Within HSE06 hybrid DFT, P-4m2 AlInP2(100) [zincblende (110)] on I-42d ZnSiAs2(110) (remark: not checked against measurements) is found to have a valence band lineup (AlInP2 measured from ZnSiAs2) of -0.49 eV and a conduction band lineup (AlInP2 measured from ZnSiAs2) of 0.00 eV. the orthorhombic PrScO3 (101)/tetragonal PbTiO3 (100) heterointerface was studied in r2SCAN+rVV10 with HSE06 band edges (remark: 4f levels left out), where its valence band lineup (PrScO3 measured from PbTiO3) equals -0.66 eV and its conduction band lineup (PrScO3 measured from PbTiO3) equals 2.55 eV. the cubic BeTe (111)B/monoclinic PrNbO4 (22-1) heterointerface was studied in r2SCAN+rVV10 with HSE06 band edges (remark: 4f levels left out), where its valence band lineup (BeTe measured from PrNbO4) equals 4.01 eV and its conduction band lineup (BeTe measured from PrNbO4) equals 1.16 eV. Within r2SCAN+rVV10 with HSE06 band edges, the tetragonal CdZnTe2 (112) [zincblende (110)]/cubic Y2O3 (110) heterointerface is found to have a valence band lineup (CdZnTe2 measured from Y2O3) of 2.35 eV and a conduction band lineup (CdZnTe2 measured from Y2O3) of -1.80 eV. the tetragonal HfO2 (001)/tetragonal SnO2 (100) heterointerface was studied in r2SCAN+rVV10 with HSE06 band edges, where its valence band lineup (HfO2 measured from SnO2) equals -0.191 eV and its conduction band lineup (HfO2 measured from SnO2) equals 3.26 eV. Within r2SCAN+rVV10 with HSE06 band edges, the trigonal BaMg2Sb2 (0001)/cubic BaSnO3 (100) heterointerface is found to have a valence band lineup (BaMg2Sb2 measured from BaSnO3) of 2.83 eV and a conduction band lineup (BaMg2Sb2 measured from BaSnO3) of 1.41 eV. Within r2SCAN+rVV10 with HSE06 band edges, the tetragonal CdSnAs2 (110)/cubic Rb2SnCl6 (100) heterointerface is found to have a valence band lineup (CdSnAs2 measured from Rb2SnCl6) of 2.06 eV and a conduction band lineup (CdSnAs2 measured from Rb2SnCl6) of -1.52 eV. Within r2SCAN+rVV10 with HSE06 band edges, the orthorhombic CaZrO3 (001)/cubic InP (110) heterointerface is found to have a valence band lineup (CaZrO3 measured from InP) of -3.02 eV and a conduction band lineup (CaZrO3 measured from InP) of 1.23 eV.